Computed values

Calculations on orthorhombic GeHfPd [Pnma] with DFT (PBEsol) yield a unit cell volume (Z = 4) of 197.3 Å³.

Calculations on TaNbCr2C2 [P3m1] with DFT (r2SCAN) yield a unit cell volume of 71.20 Å³ and a number of atoms in the cell of 6.

Calculations on tetragonal CrHf2N4Ti [I-4m2] with DFT (PBEsol) yield a unit cell volume of 165.3 Å³ and a number of formula units Z of 2.

With PBE+U, we obtain for rhombohedral Ba7FeO12Pt2 [R32] a unit cell volume (hexagonal axes) of 1116 Å³, a number of atoms in the cell of 66 and a volume per atom of 16.91 Å³.

With DFT (PBEsol), we obtain for tetragonal MoZr4 [I4/m] a unit cell volume (Z = 2) of 205.7 Å³.

Calculations on orthorhombic Fe7Mn [Cmmm] with MEAM (force field) yield a unit cell volume of 188.7 Å³ and a number of atoms in the cell of 16.

With GFN1-xTB (tight binding), we obtain for zinc-blende BP [F-43m] a unit cell volume of 95.75 Å³ and a number of atoms in the cell of 8.

With DFT (r2SCAN), we obtain for NaAgZnCdIn2S6 [Pm] a unit cell volume of 293.5 Å³ and a number of atoms in the cell of 12.